First-principles data

GGA-PBEsol gives NiBi2SnO6 [R3] a cell volume V (hexagonal axes, Z = 3) of 387.9 Å³ and a volume per atom of 12.93 Å³. GGA-PBEsol gives TiW2CrCo8 [P3m1] a unit cell volume (12 atoms) of 137.3 Å³.